compound & symmetry & functional & unit cell volume [Å³] & number of formula units Z \\
\hline
HfZrIr4 & F-43m & PBEsol & 394.5 & 4 \\